| Compound | Space group | System | Functional | Mean surface energy γ [J/m^2] | Half the trace of the mean surface stress tensor (tensile positive) [N/m] |
|---|---|---|---|---|---|
| Y₈P₃Te₄S | R-3m | (01-12) facet, 2 Y termination above PTe₂S and, on the other side, 2 Y termination above P₂Te₂ | r2SCAN+rVV10 | 0.80 | 1.4 |
| Al₄Ag₈La | I4/mmm | (1 0 1) facet, a half-occupied layer of Ag termination above Ag and Ag₂Al₂ and, on the other side, a half-occupied layer of Ag termination above LaAg₂Al₂ | r2SCAN | 1.11 | 0.9 |
| Au₃LaGe | Cm | (0 0 1) facet, Au termination above La and, on the other side, 2 Au termination above Ge | r2SCAN | 1.01 | 0.0 |
| Ti₇HfN₈ | Fm-3m | (1 1 0) facet, Ti₄N₄ termination above HfTi₃N₄ and, on the other side, HfTi₃N₄ termination above Ti₄N₄ | r2SCAN | 2.94 | 1.1 |